DFT results

When Ag2F (No. 164) is calculated with LDA, the unit-cell volume is 41.08 Å³, the number of atoms in the cell is 3 and the volume per atom is 13.69 Å³. When A-site-ordered perovskite TmCu3Mn4O12 is calculated with r2SCAN+U, the unit-cell volume is 379.6 Å³ and the number of atoms in the cell is 40. When CaCu5-type LaCo5 is calculated with PBE, the unit-cell volume is 86.90 Å³ and the number of atoms in the cell is 6. We ran r2SCAN+U+rVV10 on KAgCoBr4 (No. 82) and found that its unit-cell volume (14 atoms) is 442.0 Å³.